C5H13Cl3N2Mn in P21
functional: r2SCAN+D3(BJ)
unit cell volume (Z = 2): 525.5 Å³

Mg16ZrSn15P32 in I-4
functional: r2SCANh
unit cell volume: 3188 Å³
number of formula units Z: 2

Zn2CdTe3 in Cmc21
functional: DFT (r2SCAN)
unit cell volume: 735.3 Å³
number of atoms in the cell: 24

HgK2S2Se2Si in C2
functional: DFT-LDA
unit cell volume: 385.5 Å³
number of formula units Z: 2

CFNaO3Zn in P-6m2
functional: PBE+D3
unit cell volume (Z = 1): 81.34 Å³

AsBeCdSb3Sn2 in Cm
functional: DFT (PBEsol)
unit cell volume: 464.9 Å³
number of atoms in the cell: 16

O6Si2Ti in C2
functional: MACE-MPA-0 (machine-learned potential)
unit cell volume (Z = 2): 274.0 Å³

InO2SbSe2 in Cmmm
functional: MACE-MPA-0 (machine-learned potential)
remark: doubtful: it relaxed to a cell whose proportions differ from the given one's by over 8%
unit cell volume: 254.7 Å³
number of atoms in the cell: 12
volume per atom: 21.22 Å³

NaAlSi in P4/nmm
functional: DFT-LDA
unit cell volume: 119.0 Å³
number of atoms in the cell: 6

Cd4FeOSe4 in I-4
functional: DFT (r2SCAN)
unit cell volume: 491.6 Å³
number of formula units Z: 2

H8TiAs2F6 in P-3m1
functional: r2SCAN+D3(BJ)
unit cell volume (Z = 1): 188.3 Å³
volume per atom: 11.07 Å³

Ge4HfPt6 in P-6m2
functional: DFT (PBEsol)
unit cell volume: 177.6 Å³
number of formula units Z: 1